Simulation summary

crystal  space group  case  theory  emission width at 300 K (hole capture at charge 0) [eV]
orthorhombic Mg2InPN4  Pmn21, No. 31  N monovacancy, 4b site (0.21, 0.82, 0.1)  r²SCAN with HSE06 band edges  0.49